| Crystal | Space group | System | Theory | HSE06+SOC band gap of the bands used [eV] |
|---|---|---|---|---|
| chalcopyrite GaAgTe2 | - | temperature: 300, bands: hse06, carriers: electrons, doping: 19 | r²SCAN's bands fitted to HSE06's (with spin-orbit coupling) | 1.06 |
| monoclinic VCu2CsTe4 | C2, monoclinic | temperature: 600, bands: hse06, carriers: holes, doping: 19 | r²SCAN's bands fitted to HSE06's (with spin-orbit coupling) | 1.17 |
| monoclinic Sn2Zn2AsP3 | C2, monoclinic | - | r²SCAN's bands fitted to HSE06's (with spin-orbit coupling) | 1.37 |
| Bi4Al2S9 | P-3c1 | - | r²SCAN's bands fitted to HSE06's (with spin-orbit coupling) | 0.92 |